| Formula | Symmetry | Functional | Result |
|---|---|---|---|
| monoclinic BaGa4O7 | C2/c | DFT (r2SCAN) | hole effective mass along [001] 0.84 m0 |
| trigonal SrSn2Sb2As4 | P-3m1 | DFT (r2SCAN) | signed distance to the hull of all other phases (positive above) 22 meV atom⁻¹; N(E_F) 0.04 per eV per atom |
| monoclinic SrPuGeO5 | C2/c | DFT (r2SCAN) | μ_Pu 3.46 μ_B |
| tetragonal Mg2ZrGa | P4/mmm | DFT (r2SCAN) | stiffness coefficient c11 124 GPa; stiffness coefficient c12 71.2 GPa; stiffness coefficient c13 39.8 GPa; stiffness coefficient c33 133 GPa; stiffness coefficient c44 64.8 GPa; stiffness coefficient c66 76.0 GPa |